Simulation summary

formula, symmetry, method, density of states within about 0.2 eV of the Fermi level [states/eV per atom]
Al2B3As3Sb2, "Imm2, No. 44", OFR2, 0.063